Calculations on PbFeO4B (space group Pnma) with r2SCAN+D3 yield a spin moment of Fe of 3.82 μB.